First-principles data

We ran r2SCAN on AlSnSeS (Ima2) and found that its average distance d<sub>avg</sub> from Se to the 2 nearest atoms is 2.423 Å.